Calculated properties

TcAl$_{6}$Lu$_{17}$O$_{36}$ in P1; r²SCAN; cell volume: 735.6 Å³; number of atoms in the cell: 60; volume per atom: 12.26 Å³
In$_{4}$NP$_{2}$As in Cm; LDA; cell volume: 364.3 Å³; number of formula units Z: 2
AlBaSiF in P4/nmm; LDA; unit cell volume: 164.4 Å³; number of formula units Z: 2
Ni2HfGa in Fm-3m; MS2; cell volume V (16 atoms): 215.0 Å³
KGaBr4 in I41/a; r2SCAN+rVV10; conventional cell volume: 782.9 Å³; number of formula units Z: 4
PbIrZr in P$\bar{6}$2m; PET-MAD-S 1.6 (machine-learned potential); unit cell volume: 181.0 Å³; number of formula units Z: 3
BiVO4 in Pbcn; r²SCAN; unit cell volume (Z = 4): 319.3 Å³; volume per atom: 13.30 Å³
Sc6Ir3RhCu2 in Cm; r²SCAN; unit cell volume: 403.0 Å³; number of formula units Z: 2
Se$_{8}$S$_{2}$Cl$_{4}$ in P1; r2SCAN+rVV10; cell volume: 386.0 Å³; number of atoms in the cell: 14; volume per atom: 27.57 Å³
VAlS$_{4}$ in P2/m; PBE+D3(BJ); unit cell volume: 103.2 Å³; number of formula units Z: 1
SnTi$_{4}$PN$_{2}$ in P$\bar{6}$m2; r²SCAN; unit-cell volume (8 atoms): 106.0 Å³; volume per atom: 13.25 Å³
Sc$_{2}$As in P4/nmm; r²SCAN; unit cell volume (Z = 2): 119.3 Å³
Ni5GaP in P4/mmm; HSE12s+SOC; unit cell volume: 77.86 Å³; number of atoms in the cell: 7
Co$_{5}$IrTi$_{2}$ in Amm2; rMS-RPBEl; conventional cell volume (16 atoms): 189.2 Å³
AlGaInN$_{3}$ in P3m1; GGA-PBE; unit cell volume (6 atoms): 76.52 Å³
PdRhAs in P4/nmm; GGA-PBEsol; unit cell volume: 91.05 Å³; number of atoms in the cell: 6
CsTlSnTe3 in Cmcm; GGA-PBE; conventional cell volume (Z = 4): 1091 Å³
MoTaC in C2/m; r²SCAN; conventional cell volume (12 atoms): 157.7 Å³
Zr$_{2}$HfN in Cmc2$_{1}$; r²SCAN; unit cell volume: 286.1 Å³; number of atoms in the cell: 16
Pd$_{6}$CoTe in Fm$\bar{3}$m; r²SCAN; unit cell volume (Z = 4): 494.4 Å³
thulium chromium boride (TmCr₂B₂) in Cmcm; GGA-PBE; cell volume V (Z = 8): 485.6 Å³
Al$_{2}$CoRh in P4/mmm; GGA-PBEsol; unit cell volume (4 atoms): 48.89 Å³
In2W3O12 in Pbcn; PET-OMAD-S (machine-learned potential); volume of the conventional unit cell (Z = 4): 1299 Å³; volume per atom: 19.10 Å³
AuAg$_{3}$Pd$_{4}$Pt in Imm2; MACE-MPA-0 (machine-learned potential); unit cell volume (Z = 2): 297.4 Å³